DFT results

Crystal & Space group & Functional & Remark & Energy barrier for dissociative chemisorption of CH4(g) with the chosen functional [eV] \\
\hline
Al4Nb3O14(010) slab & P-1, No. 2 & r²SCAN & on (010), with the saddle 0.02 eV below the gas & 0.00 \\